{"formula": "Ho₅V₂O₁₂", "sg": "P-1", "xc": "r²SCAN+U", "electron density-of-states effective mass [m0]": 25, "N_C (300 K) [cm^-3]": 3.2e+21, "E(next same-spin CB) − E(lowest CB) [eV]": 0.30, "valence-band hole effective mass [m0]": 8.8, "valence band DOS mass [m0]": 11, "N_v at 300 K [cm^-3]": 9.7e+20}
{"formula": "Sr₂Sn(OH)₈", "sg": "P2₁/c", "xc": "r²SCAN+rVV10", "electron density-of-states effective mass [m0]": 0.44, "N_C (300 K) [cm^-3]": 7.4e+18, "energy difference between the first and second conduction bands [eV]": 1.33, "valence-band hole effective mass [m0]": 8.7, "valence band DOS mass [m0]": 13, "N_v at 300 K [cm^-3]": 1.1e+21}